Calculated properties

We ran r2SCAN meta-GGA on gamma-Mg₂SiO₄ and found that its rms displacement along one axis at 298 K (Mg) is 0.064 Å, its rms displacement along one axis at 298 K (Si) is 0.051 Å and its rms displacement along one axis at 298 K (O) is 0.062 Å.